Calculated properties

At the r²SCAN+rVV10 level, Pd5B2(201) grown on BaAl2O4(0001) (remark: this method failed a lab check: work of separation) shows a work of separation of 1.28 J/m².
According to r²SCAN+rVV10, HfRu(100) grown on Cu2CdSiSe4(010) (remark: this method failed a lab check: work of separation) has a work of separation of 2.36 J/m².
At the r²SCAN+rVV10 level, Ba2ZnN2(001) grown on hexagonal MoTe2(0001) shows a work of separation of 0.574 J/m², a shortest distance across of 3.61 Å and an interface dipole of -2.69 eV.
According to r²SCAN+rVV10, ZnO(10-10) grown on 6H SiC(0001)A, coincidence cell 2 has a work of separation of 4.58 J/m² and a shortest distance across of 1.67 Å.
According to r²SCAN+rVV10, HgCdTe2(100) [zincblende (110)] grown on BAsO4(100) has a work of separation of 0.384 J/m², a shortest distance across of 2.42 Å and an interface dipole of 0.159 eV.
According to r²SCAN+rVV10, ZrN(100) grown on CaO2(001) (remark: this method failed a lab check: work of separation) has a work of separation of 5.56 J/m².
According to r²SCAN+rVV10, Ba2OTe(001) grown on Sb2Te2Se(0001) has a work of separation of 0.35 J/m², a shortest distance across of 3.75 Å and an interface dipole of -0.45 eV.
According to r²SCAN+rVV10, Pnnm In4Se3(100) on I4/mmm Sm2O2Te(102) has a work of separation of 1.10 J/m², a shortest distance across of 2.27 Å and an interface dipole of 2.16 eV.
According to r²SCAN+rVV10, P21/m HfSe3(10-1) on R-3c InF3(10-14) has a work of separation of 0.810 J/m², a shortest distance across of 2.07 Å and an interface dipole of -0.487 eV.
According to r²SCAN+rVV10, TiAl(101) on CaO(110) (rock salt structure) (remark: this method failed a lab check: a work of adhesion's change between two substrates) has a work of separation of 1.78 J/m², a work of adhesion (at most twice the metal's surface energy) of 1.78 J/m² and a contact angle of 97 degrees.
According to r²SCAN+rVV10, Mg(0001) grown on Cu3Al(021), coincidence cell 3 has a work of separation of 2.02 J/m², a shortest distance across of 2.47 Å and a contact potential of -0.883 eV.
According to r²SCAN+rVV10, Mo(100) grown on CaO(100) (remark: this method failed a lab check: work of separation) has a work of separation of 1.28 J/m².